Computed values

Cs2SrH4 in I4/mmm was studied in PBEsol, where its elastic constant C13 equals 6.50 GPa, its elastic constant C33 equals 31.23 GPa, its elastic constant C44 equals 7.46 GPa, its Poisson's ratio (Hill average) equals 0.232, its longitudinal speed of sound in a polycrystal equals 2.941 km/s and its transverse speed of sound in a polycrystal equals 1.738 km/s.
Within rVV10, ZrTeHCl in R3m is found to have an elastic constant C13 of 11.00 GPa, an elastic constant C33 of 41.04 GPa, an elastic constant C44 of 8.54 GPa and a Poisson's ratio (Hill average) of 0.257.
Within AM05, cesium rubidium hydride (CsRbH₂) in P4/mmm is found to have an elastic constant C13 of -2.79 GPa, an elastic constant C33 of 42.04 GPa, an elastic constant C44 of 3.63 GPa, a Poisson's ratio (Hill average) of 0.212, a longitudinal speed of sound in a polycrystal of 2.567 km/s and a transverse speed of sound in a polycrystal of 1.551 km/s.
Within PBEsol, Y2SbSe in P4/mmm is found to have an elastic constant C13 of 18.11 GPa, an elastic constant C33 of 192.7 GPa, an elastic constant C44 of 26.60 GPa, a Poisson's ratio (Hill average) of 0.258, a longitudinal speed of sound in a polycrystal of 4.658 km/s and a transverse speed of sound in a polycrystal of 2.660 km/s.
Within PBEsol, MgTaNi2 in P4/mmm is found to have an elastic constant C13 of 72.84 GPa, an elastic constant C33 of 170.9 GPa, an elastic constant C44 of 51.92 GPa, a Drude plasma energy (mean over directions) of 4.509 eV, a Drude plasma energy (in the basal plane) of 4.625 eV and a Drude plasma energy (along c) of 4.266 eV.
Within r2SCAN, intermetallic PtCo₂Ni₉ in P4/mmm (at 4 GPa) is found to have an elastic constant C13 of 199.2 GPa, an elastic constant C33 of 321.4 GPa, an elastic constant C44 of 151.8 GPa, a largest spin moment on one atom of 2.058 μB, a Poisson's ratio (Hill average) of 0.307 and a longitudinal speed of sound in a polycrystal of 5.914 km/s.
BaYPt2 in P4/mmm was studied in PBEsol, where its elastic constant C13 equals 51.63 GPa, its elastic constant C33 equals 140.2 GPa, its elastic constant C44 equals 21.86 GPa, its Poisson's ratio (Hill average) equals 0.335, its longitudinal speed of sound in a polycrystal equals 3.245 km/s and its transverse speed of sound in a polycrystal equals 1.615 km/s.
Within PBEsol, CsLiHgSe2 in I-4m2 is found to have an elastic constant C13 of 15.26 GPa, an elastic constant C33 of 35.07 GPa, an elastic constant C44 of 13.12 GPa, a Poisson's ratio (Hill average) of 0.255, a longitudinal speed of sound in a polycrystal of 2.713 km/s and a transverse speed of sound in a polycrystal of 1.556 km/s.
Within PBEsol, NbMn8Fe3 in P3m1 (remark: doubtful) is found to have an elastic constant C13 of 146.1 GPa, an elastic constant C33 of 350.6 GPa, an elastic constant C44 of 102.5 GPa, a largest spin moment on one atom of 1.920 μB, a Poisson's ratio (Hill average) of 0.291 and a longitudinal speed of sound in a polycrystal of 6.546 km/s.
Within PBEsol, In2Al5As5Sb2 in R3m is found to have an elastic constant C13 of 33.35 GPa, an elastic constant C33 of 118.7 GPa, an elastic constant C44 of 27.39 GPa, a Poisson's ratio (Hill average) of 0.278, a Vickers hardness (empirical estimate) of 4.774 GPa and a longitudinal speed of sound in a polycrystal of 4.795 km/s.